First-principles data

| formula | space group | theory | result | experiment |
|---|---|---|---|---|
| Ce2HS2F | P-6m2 | DFT (r2SCAN) | formation energy relative to the convex hull 32 meV per atom; cohesive energy (E_coh) 5.38 eV/atom; density 5.51 g/cm³ | - |
| C22H18Cr2HgO10 | #2 | r²SCAN+rVV10 | formation energy relative to the convex hull 313 meV per atom; cohesive energy (E_coh) 5.06 eV/atom; density 2.23 g/cm³; formation energy E_f calculated with spin–orbit coupling (SOC) -0.374 eV/atom | - |
| Sr2CrO3Br | #129 | r²SCAN+U+rVV10 | formation energy relative to the convex hull 0.0 meV per atom; density 5.13 g/cm³ | - |
| C7H7CuINO | #19 | r²SCAN+rVV10 | formation energy relative to the convex hull 218 meV per atom; cohesive energy (E_coh) 4.79 eV/atom; density 2.49 g/cm³; formation energy E_f calculated with spin–orbit coupling (SOC) -0.143 eV/atom | - |
| RbAlBr4 | Pnma | r²SCAN+rVV10 | formation energy relative to the convex hull 0.0 meV per atom; cohesive energy (E_coh) 3.33 eV/atom; density 3.45 g/cm³ | - |
| C18H20N4O4 | #1 | r²SCAN+rVV10 | formation energy relative to the convex hull 228 meV per atom; cohesive energy (E_coh) 4.88 eV/atom; density 1.47 g/cm³ | - |
| Tl2ThTe3 | C2/m | r²SCAN+rVV10 | formation energy relative to the convex hull 0.0 meV per atom; cohesive energy (E_coh) 4.02 eV/atom; density 7.68 g/cm³; formation energy E_f calculated with spin–orbit coupling (SOC) -0.882 eV/atom | - |
| PHS2 | Pna21 | r²SCAN+rVV10 | formation energy relative to the convex hull 27 meV per atom; cohesive energy (E_coh) 3.18 eV/atom; density 2.04 g/cm³ | - |
| Hg3In2S6 | R3 | r²SCAN+rVV10 | formation energy relative to the convex hull 66 meV per atom; cohesive energy (E_coh) 2.80 eV/atom; density 6.01 g/cm³; formation energy E_f calculated with spin–orbit coupling (SOC) -0.444 eV/atom | - |
| Ba2ZnWO6 | Fm-3m | DFT (r2SCAN) | formation energy relative to the convex hull 0.0 meV per atom; cohesive energy (E_coh) 5.76 eV/atom; density 7.67 g/cm³; formation energy E_f calculated with spin–orbit coupling (SOC) -2.699 eV/atom | - |
| Li4ScPu3Se8 | #166 | DFT (r2SCAN) | formation energy relative to the convex hull 6 meV per atom; cohesive energy (E_coh) 4.29 eV/atom; density 6.35 g/cm³; formation energy E_f calculated with spin–orbit coupling (SOC) -1.755 eV/atom | - |
| SrSn(PO4)2 | #15 | DFT (r2SCAN) | formation energy relative to the convex hull 0.0 meV per atom; cohesive energy (E_coh) 5.46 eV/atom; density 4.10 g/cm³; formation energy E_f calculated with spin–orbit coupling (SOC) -2.577 eV/atom | density = 4.146 g/cm³ (single crystal, 298 K, X-ray density, single-crystal X-ray diffraction) |